BaZn(CO3)F2 (space group #176), nitrogen incorporated on the oxygen sublattice (N_O)
functional: HSE06
E(0/-) - E_VBM: 2.72 eV
E_CBM - E(0/-): 4.43 eV

CePdAl (space group P-62m)
functional: r2SCAN
ε1 at 633 nm: -2.5
ε″(633 nm): 19

crystalline Zr3Tl/a-HfO2, with 2 O/nm² at the interface
functional: r2SCAN with HSE06 band edges
remark: a learned potential made the glass; doubtful
ΦBp: 4.283 eV

Pt7Pd2 (space group #162)
functional: EAM (force field)
incompressibility: 281 GPa